Ga substituting for Al (next to 5 Al and 6 Cu) in eta2-AlCu (C2/m) (1 in 15) was studied in DFT-PBEsol (remark: doubtful), where its density of states within about 0.4 eV of the Fermi energy equals 0.196 states/eV per atom. Bi2O(SeO4)2 (P-1) was studied in hybrid DFT (HSE06), where its theoretical min. direct gap equals 4.57 eV, its theoretical E<sub>g</sub>^SOC equals 4.06 eV and its theoretical spin-orbit-corrected direct band-gap energy equals 4.07 eV. Within r²SCAN+U, barium lanthanum iron oxide (Ba<sub>2</sub>LaFeO<sub>6</sub>) (Fm-3m) is found to have an energy above the hull (EAH) of 39 meV/atom and a ρ of 6.32 g/cm3. the hexagonal La<sub>2</sub>O<sub>3</sub> (10-10) surface (P-3m1) (terminated by a half-occupied layer of O, with LaO beneath, from the bulk band edges) was studied in DFT (r2SCAN), where its VBM depth below vacuum equals 4.81 eV.